Within r²SCAN, 8H-SiC (+1.5% uniaxial strain along [1-100]) is found to have a lattice constant a of 3.111 Å, a lattice constant c of 20.11 Å, a density of 3.187 g/cm³, a mean distance to the nearest neighbour of 1.889 Å, a shortest distance from Si to its first shell of neighbours of 1.888 Å and a longest distance from Si to its first shell of neighbours of 1.904 Å. In the lab, unstrained SiC (8H1 (ccch stacking), P63mc) shows a = 3.079, c = 20.147 Å. In the lab, unstrained SiC (phase not stated) shows a density of 3.16 g/cm³.
Within r²SCAN, an electron trapped by its own lattice distortion in orthorhombic Sc2S3 (space group Fddd) (remark: no self-trapped carrier was found) is found to have a trapping energy of 0.00 eV.
Within HSE06, tetragonal SrAuF4 (space group I4/mcm) is found to have a calculated band gap of 3.06 eV.
trigonal Sr10O(PO4)6 (space group P3) was studied in r²SCAN, where its refractive indices for light polarised (across c) equals 1.666 and its refractive indices for light polarised (along c) equals 1.667.
CaPbO3 (space group Pnma) was studied in r²SCAN, where its calculated least direct gap with spin-orbit coupling equals 1.21 eV.
CaZrV2O8 (space group I-4m2) was studied in r²SCAN, where its energy of formation equals -3.06 eV per atom.
Within MVS, rhombohedral ZnBiAsSe (space group R3m) is found to have a mean electron mass of 0.44 electron masses.
SiO2(10-10) [P3_221]/MgF2(110) [P4_2/mnm] was studied in r²SCAN+rVV10, where its shortest distance across equals 1.61 Å.
FrAtCl2 (space group R-3m) was studied in r²SCAN+rVV10, where its electron density of states mass equals 1.7 m_e, its effective density of conduction states at 300 K equals 5.7e+19 per cm³, its distance to the next conduction band equals 3.06 eV, its hole mass equals 1.5 m_e, its hole density of states mass equals 3.6 m_e and its effective density of valence states at 300 K equals 1.7e+20 per cm³.
BaMo6Te8 (space group R-3) was studied in r²SCAN+rVV10, where its quadrupole coupling size (Mo) equals 1.83 MHz and its highest NQR line (Mo) equals 0.512 MHz.
Within r²SCAN, a Mn atom occupying an In site in O-In glass (40 at.% In, balance O) (mean over sites, Fermi level at the valence band's top, against δ-Mn and tetragonal In) (remark: the same calculation in HSE06 failed its lab check; a learned potential made the glass) is found to have a formation energy (charge +1) of -1.68 eV and a formation energy (charge 0) of -0.36 eV.
Within r²SCAN with HSE06 band edges, a N atom occupying an O lattice site in orthorhombic Mo2O4(P2O7) (space group Pnma) (site 4c at 0.41 0.25 0.86, in the growth that favours it most) is found to have a formation energy with Fermi level in mid gap of 4.41 eV.
Within r²SCAN+rVV10, orthorhombic Ba2PdSe (space group Cmcm) is found to have a mean Bader basin volume (Ba) of 29.0 Å³, a mean Bader basin volume (Pd) of 34.7 Å³ and a mean Bader basin volume (Se) of 41.4 Å³.
Within r²SCAN+U shifted to the HSE06 gap, rhombohedral FrRa2Ni2F9 (space group R3m) is found to have a refractive index at 589 nm (across c) of 1.63 and a refractive index at 589 nm (along c) of 1.62.
tetragonal ErNi4As2 (space group P4_2/mnm) was studied in r²SCAN, where its energy of formation equals -0.66 eV per atom.
Within r²SCAN, MgNiAl (space group Pnma) is found to have a shear modulus of 31.7 GPa, a Young's modulus of 85.5 GPa, a Poisson ratio of 0.35, a density of 4.05 g/cm³, a hydrostatic bulk modulus of 91.1 GPa and a universal anisotropy index of 4.0.